Calculated properties

a calculation of effective masses (r2SCAN on HSE06's structure, without spin-orbit coupling) gives orthorhombic Al₄Pb₃O₉ (Cmm2, no. 35) an electron effective mass for density of states calculations of 0.41 mₑ, a valence-band DOS effective mass of 2.57 mₑ, an avg. mh* of 2.62 mₑ, a closest approach in energy of the next band to the lowest conduction band in the vicinity of the CBM of 0.41 eV, a smallest principal value of the conduction-band effective mass tensor of 0.37 mₑ and an electron effective mass in the heaviest direction of 0.46 mₑ.
r2SCAN+rVV10 predicts that zircon (ZrSiO₄) has an electron effective mass for density of states calculations of 10.79 mₑ, a valence-band DOS effective mass of 3.39 mₑ, a closest approach in energy of the next band to the lowest conduction band in the vicinity of the CBM of 0.00 eV, a smallest principal value of the conduction-band effective mass tensor of 2.35 mₑ, an electron effective mass in the heaviest direction of 11.02 mₑ and an energy separation between the CBM and the opposite-spin conduction band edge of 0.00 eV.
a calculation of effective masses (r2SCAN on HSE06's structure, without spin-orbit coupling) predicts that zircon-type scandium arsenate has an electron effective mass for density of states calculations of 0.59 mₑ, a valence-band DOS effective mass of 4.09 mₑ, an avg. mh* of 2.71 mₑ, a closest approach in energy of the next band to the lowest conduction band in the vicinity of the CBM of 0.76 eV, a smallest principal value of the conduction-band effective mass tensor of 0.59 mₑ and an electron effective mass in the heaviest direction of 0.63 mₑ.